Calculated properties

Q: What does SOGGA give for Np2TaRh9 (space group P-3m1) (remark: doubtful: the cell isn't fully relaxed)?
A: The magnetic moment is 0.00 μB per formula unit.